DFT results

We ran r2SCAN on HfVCAs (No. 164) and found that its ρλ product along the least favorable axis is 23.7 ×10⁻¹⁶ Ω m².
We ran r2SCAN on RhIrIn2 (No. 123) and found that its Rh-site Vzz is -0.11 ×10²¹ V/m², its EFG asymmetry parameter η at the Rh site is 0.00, its In-site Vzz is -3.01 ×10²¹ V/m², its EFG asymmetry parameter η at the In site is 0.68, its absolute value of the nuclear quadrupole coupling constant of indium is 56.2 MHz and its highest nuclear quadrupole resonance frequency of indium is 9.01 MHz.
We ran PBEsol with spin–orbit coupling on CsCl-type LuHg (Pm-3m) and found that its resistivity temperature coefficient α at 300 K is 0.34 % per K, its electrical resistivity at 77 K is 6.3 uOhm cm, its electrical resistivity ρ at 300 K of a 8 nm wire oriented along the most favourable of the three axes is 37 uOhm cm, its 300 K current-weighted mean free path of conduction electrons is 4.9 nm, its transport relaxation time τtr (Drude model, 300 K) is 7.3 fs and its Wiedemann–Franz electronic thermal conductivity at 300 K is 26 W m⁻¹ K⁻¹.
When InAl3PAs3 (Pmm2) is calculated with PBEsol, the volume per atom is 23.4 Å3/atom.
When CsHgTe2 (Cccm) is calculated with r²SCAN+rVV10, the Cs 5p PDOS per atom integrated over occupied states is 6.0, the centroid of the occupied Cs 5p PDOS (EF = 0) is -9.04 eV, the Hg 5d PDOS per atom integrated over occupied states is 9.9, the centroid of the occupied Hg 5d PDOS (EF = 0) is -7.31 eV, the Te 5s PDOS per atom integrated over occupied states is 1.9 and the centroid of the occupied Te 5s PDOS (EF = 0) is -11.06 eV.
When Y4Rh2InGe4 (C2/m) is calculated with r2SCAN, the reflectance at 450 nm is 49 %, the reflectance at 550 nm is 48 %, the reflectance at 633 nm is 49 % and the reflectance at 650 nm is 49 %.
When Ca2CdBi2 (No. 6) is calculated with HSE06, the calculated direct gap Eg^dir is 0.14 eV.
When ordered K0.5Li0.5NdMo2O8 (No. 15) is calculated with HSE06 (remark: 4f levels left out), the calculated Eg is 4.78 eV.
We ran r²SCAN+U on Mg11Mn2O13 (Immm) and found that its E_hull is 13 meV per atom and its ρ is 3.90 g/cc.
When NbGe2 (No. 139) (biaxial ε∥ = -1.5%, (001) plane) is calculated with vdW-DF2, the electronic DOS in a window of about ±0.2 eV centered on the Fermi energy is 0.357 states/eV per atom, the Fermi velocity averaged over the Fermi surface is 6.253 10⁵ m/s, the strain energy is 6.413 meV per atom and the mean in-plane stress (negative in compression) is -3.708 GPa.
We ran r2SCAN on ordered Hf1.5Zr0.5Ru (No. 123) and found that its plasma energy ħω_p is 4.12 eV, its square root of the mean-square Fermi velocity is 4.65 ×10⁵ m/s, its electrical resistivity times electron MFP is 14.2 ×10⁻¹⁶ Ω m², its smallest principal plasma frequency is 3.40 eV, its maximum Drude plasma frequency is 4.43 eV and its resistivity–mean free path product along the best axis is 12.3 ×10⁻¹⁶ Ω m².
We ran r²SCAN+rVV10 on AgHgPaBr6 (No. 163) and found that its E_hull is 74 meV per atom, its atomisation energy per atom is 3.27 eV atom⁻¹, its ρ is 4.85 g/cc and its ΔEf with SOC is -1.081 eV atom⁻¹.
We ran r²SCAN shifted to the HSE06 gap on LiCuF4 (No. 12) and found that its direct absorption edge (α = 1 μm⁻¹) is 3.51 eV, its calculated absorption onset energy minus bandgap is 0.25 eV, its direct absorption edge (α = 10 μm⁻¹) is 4.03 eV, its linear absorption coefficient (direct transitions, 589 nm) is 0.00 per μm and its limiting efficiency of a 0.5-micrometre-thick solar cell based on the direct absorption spectrum is 1.1 %.
When Y2Fe2Co15 (No. 166) is calculated with r2SCAN, the volume per atom is 12.7 Å3/atom.
We ran r2SCAN on ScTaN2 (No. 123) and found that its shear elastic modulus is 177 GPa and its Young's modulus is 441 GPa.
We ran r2SCAN on Rb5Hg19 (No. 87) and found that its minimum Hg–Hg interatomic distance is 2.99 angstrom and its Rb–Hg nearest-neighbor distance is 3.68 angstrom.